Calculated properties

According to DFT-r2SCAN, fluorcaphite (SrCa₄(PO₄)₃F) has a V_zz(Sr) of -3.57 ×10²¹ V/m², an electric field gradient asymmetry η at the strontium nucleus of 0.00, a Sr quadrupolar coupling constant C_Q (absolute value) of 26.4 MHz, a frequency of the uppermost Sr NQR line of 4.39 MHz, a V_zz(P) of 0.32 ×10²¹ V/m² and an electric field gradient asymmetry η at the phosphorus nucleus of 0.23. At the DFT-r2SCAN level, BaCo₂Ge₂ (space group I4/mmm, #139) shows a V/N of 20 A^3/atom.